half-Heusler HfPtGe, +2.4% (111) biaxial strain, out-of-plane dimension fixed by GLLB-SC => computed energy band gap 0.98 eV